DFT results

NaLiCdO2 (P3m1) by r2SCAN → unit cell volume (5 atoms) 61.80 Å³
cubic potassium metaniobate by HSE06 → unit cell volume (5 atoms) 63.05 Å³
Nb2O3 (diniobium trioxide) (C2/c, monoclinic) by r²SCANh → unit cell volume (20 atoms) 224.0 Å³, volume per atom 11.20 Å³
LaCu2PuO2Te2 (P4mm, tetragonal) by r2SCAN → unit cell volume (8 atoms) 160.1 Å³
YTaC2 (Pnma) by r2SCAN → unit cell volume 222.1 Å³, number of atoms in the cell 16, volume per atom 13.88 Å³
hexagonal gadolinium sesquioxide by rigid-ion Morse (force field) → unit cell volume 74.34 Å³, number of atoms in the cell 5
CsRbSe (P4/nmm, tetragonal) by r²SCAN+rVV10 → unit cell volume 271.9 Å³, number of atoms in the cell 6, volume per atom 45.31 Å³
TiAgAl3 (P3m1, trigonal) by PBEsol → unit cell volume 88.94 Å³, number of formula units Z 1
Li3Mn2ScSe6 (C2/m, monoclinic) by r2SCAN → unit cell volume 468.7 Å³, number of atoms in the cell 24
AuInTe2 (P1) by rVV10 → unit cell volume (8 atoms) 253.9 Å³, volume per atom 31.74 Å³
Sc2TaVO8 (I-4, tetragonal) by LDA+U → unit cell volume 244.8 Å³, number of formula units Z 2, volume per atom 10.20 Å³
BaGe2 (Cmmm) by PET-OMAD-S (machine-learned potential) → unit cell volume (Z = 2) 164.9 Å³
Ba3Ag3AlCd2Ge6 (F222, orthorhombic) by PET-OMat-S (machine-learned potential) → unit cell volume (60 atoms) 1452 Å³
Ba6S5 (C2/m, monoclinic) by PET-OMAD-S (machine-learned potential) → unit cell volume (Z = 2) 755.7 Å³
Ba3SrGe2O6 (P-3m1, trigonal) by PBEsol → unit cell volume 218.2 Å³, number of atoms in the cell 12
Cd6S2SeTe3 (P3m1, trigonal) by r2SCAN → unit cell volume (Z = 1) 369.2 Å³, volume per atom 30.77 Å³
ScNbPb4 (I422, tetragonal) by PET-OMat-S (machine-learned potential) → unit cell volume (Z = 2) 313.0 Å³
Ca2CoF6 (Cmce, orthorhombic) by PBE+U → unit cell volume (Z = 4) 479.5 Å³
HgZnSe2 (I-42d, tetragonal) by r2SCAN → unit cell volume 413.3 Å³, number of formula units Z 4
Li2BiH5 (I4/m, tetragonal) by LDA (remark: doubtful: the cell's symmetry or starting geometry may have kept it from a lower structure) → unit cell volume 214.3 Å³, number of formula units Z 2
In2NAs (Pmn21) by r2SCAN → unit cell volume (8 atoms) 168.8 Å³
TiRu3B2 (P3m1, trigonal) by r2SCAN → unit cell volume 805.7 Å³, number of formula units Z 12, volume per atom 11.19 Å³
YCoMn (Pmma, orthorhombic) by HSE06 → unit cell volume (6 atoms) 102.9 Å³, volume per atom 17.15 Å³
Sr2NH (strontium nitride hydride) (R-3m, rhombohedral) by vdW-DF2 → unit cell volume (hexagonal axes, Z = 3) 250.3 Å³, volume per atom 20.86 Å³
InAl4BiSb4 (Cm, monoclinic) by HSE06 → unit cell volume (Z = 2) 618.2 Å³
ErNbN2 (Pnma, orthorhombic) by r2SCAN → unit cell volume (16 atoms) 197.1 Å³
Ca2SbPtN2 (Pmmm) by LDA → unit cell volume (Z = 1) 103.8 Å³
AgCuZnSiS4 (I-4, tetragonal) by PET-OMAD-S+D3(BJ) (machine-learned potential) → unit cell volume 292.1 Å³, number of formula units Z 2, volume per atom 18.26 Å³
K2NaN9 (C2/m, monoclinic) by PBEsol → unit cell volume (24 atoms) 433.0 Å³
NaFeW2O8 (P2/c) by PBE+U → unit cell volume (24 atoms) 296.4 Å³, volume per atom 12.35 Å³
InGa2Sb3 (Cc) by r²SCAN+rVV10 → unit cell volume (Z = 4) 728.9 Å³
SrBi2ZrO6 (R3, rhombohedral) by SevenNet-0 (machine-learned potential) → unit cell volume (hexagonal axes) 488.9 Å³, number of formula units Z 3, volume per atom 16.30 Å³